Calculated properties

We ran LDA on Sn$_2$GeC in Pm and found that its conventional cell volume is 243.7 Å³ and its number of atoms in the cell is 12. We ran GAM on Zr4SnGe in Imma and found that its conventional cell volume (24 atoms) is 518.9 Å³.